Calculated properties

formula	symmetry	theory	result
Pb4Zr3TiO12	I4mm	r2SCAN	hole effective mass in the ab plane 0.53 m₀; hole eff. mass (c direction) 1.2 m₀
MgMnV(PO4)2F2	P-1	r2SCAN+U	m<sub>h</sub>* (15° from a) 1.0 m₀; m*<sub>h</sub> (∥ [1−1−1]) 1.7 m₀